Calculated properties

orthorhombic Ti₁₆O₃₁ (space group Amm2)
functional: r²SCAN+U
total magnetic moment per formula unit: 0.00 Bohr magnetons

rhombohedral NiPt (space group R3̄m)
functional: DFT-PBEsol
total spin moment per formula unit: 1.01 μB

orthorhombic HfCoZn (space group Imma)
functional: DFT-r2SCAN
total magnetic moment per formula unit: 0.85 Bohr magnetons

trigonal LiRhSe₂ (space group P3m1)
functional: DFT-r2SCAN
total magnetic moment: 0.00 μB/formula unit

tetragonal Co₄Pt (space group I4/m)
functional: DFT-r2SCAN
magnetic moment: 8.07 μB/formula unit

trigonal MnZn₂As₂ (space group P3̄m1)
functional: DFT-r2SCAN
net moment per formula unit: 0.00 μB

MoWRh2Co4 (space group Amm2)
functional: mBEEF
remark: another spin order may be lower
total spin moment: 3.56 μB per formula unit

Sc2HfTiRu2Co2 (space group P4mm)
functional: DFT-PBEsol
net magnetic moment: 0.00 μB/formula unit

tetragonal CsLiCoF₄ (space group P4/mmm)
functional: r²SCAN+rVV10
total magnetic moment per formula unit: 0.00 Bohr magnetons

monoclinic MgPa₂O₆ (space group C2/c)
functional: r²SCAN0
net magnetic moment: 0.00 μB per formula unit

triclinic MnGeF₆ (space group P1̄)
functional: DFT-PBEsol
net moment per formula unit: 0.00 μB

RaSrCu4O8 (space group Cmmm)
functional: DFT-HSE06
magnetic moment: 0.00 μB/formula unit